Crystal; Space group; Theory; Th 6d contribution to N(E_F) in states per eV per Th atom; Th 5f contribution to N(E_F) in states per eV per Th atom; Sc 3d contribution to N(E_F) in states per eV per Sc atom; Ru 4d contribution to N(E_F) in states per eV per Ru atom
rhombohedral ThSc3Ru4; R-3m, #166; DFT-r2SCAN; 0.21; 0.058; 0.18; 0.46